Compound & Symmetry & Case & Theory & Remark & Result \\
\hline
Sn3Ba on amorphous HfO2 & - & - & r²SCAN & a learned potential made the glass & work function of the parted electrode 2.35 eV; unrelaxed work of separation 1.42 J/m² \\
Mg₁₄InSn & P4/mmm, No. 123 & - & r²SCAN & metallic, and in good metals electrons carry most of the heat & bulk over shear modulus 1.80; longitudinal sound speed 5.29 km/s; transverse sound speed 2.99 km/s; mean sound speed 3.32 km/s; Debye temperature 351 K; minimum lattice thermal conductivity 0.79 W/(m K) \\
SrHfF₆ & Cmme, No. 67 & - & r²SCAN & - & electron density of states mass 9.8 m_e; effective density of conduction states at 300 K 7.7e+20 per cm³; distance to the next conduction band 0.08 eV; hole mass 3.9 m_e; hole density of states mass 4.5 m_e; effective density of valence states at 300 K 2.4e+20 per cm³ \\
KBeP₃O₉ & P2₁2₁2₁, No. 19 & evaluated at temperature T = 300 K & r²SCAN & - & frequency below which heat is carried (90%) 514 cm-1 \\
zinc blende cadmium telluride & F-43m, No. 216 & P_Te-Na_Cd complex & HSE06 & - & transition level above valence band (-1/-2) 1.08 eV; transition level below conduction band (-1/-2) 0.43 eV \\
Y₂Sc₂ZrP₃ & P-3m1, No. 164 & - & r2SCAN+rVV10 & the magnetic order is undecided & largest atomic moment 0.13 μB; magnetisation 0.06 T; size of the spin polarisation at Fermi level 20 % \\
Ca₂PdGa₆ & P-3m1, No. 164 & - & r²SCAN & - & mean Bader charge (Ca) 1.35 e; mean Bader charge (Pd) -0.97 e; mean Bader charge (Ga) -0.29 e \\
MnInIBr₄ & C2/m, No. 12 & - & r2SCAN+U+rVV10 & - & quadrupole coupling size (In) 203 MHz; highest NQR line (In) 32.8 MHz; field gradient Vzz (I) -29.6 ×10²¹ V/m²; field gradient's asymmetry (I) 0.25; quadrupole coupling size (I) 492 MHz; highest NQR line (I) 146 MHz \\
(110)-oriented Mo₄Cr₅ surface & I4/mmm, No. 139 & t_film = 12.6 Å & HSE06 & - & work function 4.82 eV \\
C₁₂H₁₂Cl₂CoN₂ & P-1, No. 2 & - & r2SCAN+rVV10 & - & electron density of states mass 11 m_e; effective density of conduction states at 300 K 9.5e+20 per cm³; distance to the next conduction band of its spin 0.27 eV; hole density of states mass 19 m_e; effective density of valence states at 300 K 2.1e+21 per cm³; distance to the next valence band of its spin 0.15 eV \\
Ti₂Nb₇MoTe₁₂S₄ & P-6m2, No. 187 & - & r²SCAN & - & density 6.40 g/cm³; energy above competing phases 55 meV/atom; cohesive energy 4.56 eV/atom; states at Fermi level 0.22 per eV per atom \\
Cu₂Al₂Te₃Se & C2, No. 5 & - & r2SCAN+rVV10 & - & elastic constant (C11) 100 GPa; elastic constant (C12) 50.0 GPa; elastic constant (C13) 38.0 GPa; elastic constant (C22) 84.5 GPa; elastic constant (C23) 49.8 GPa; elastic constant (C33) 98.3 GPa \\
MgAl2SiN4 & I-42m & B on Si's site & r2SCAN with HSE06 band edges & further charges may be stable & emission width at 300 K (electron capture at charge 0) 0.67 eV \\
CaAg₃Si₂ & P6/mmm, No. 191 & - & BEEF-vdW & - & density of states within about 0.2 eV of the Fermi level 0.458 states/eV per atom \\
(001)-oriented La₅Ru₂Bi surface & I4/mcm, No. 140 & - & r²SCAN & perhaps lowered by a distortion & surface energy 0.63 J/m² \\
FePtBr₆ & C2/c, No. 15 & - & r2SCAN+U+rVV10 & - & energy above hull 0.0 meV/atom; density 5.58 g/cm³; formation energy with spin-orbit coupling -0.549 eV/atom \\